First-principles data

trigonal ordered Ga₀.₅In₀.₅As₀.₇₅Sb₀.₂₅ (P3m1, #156) / DFT-LDA / volume of the conventional unit cell (8 atoms) 212.6 Å³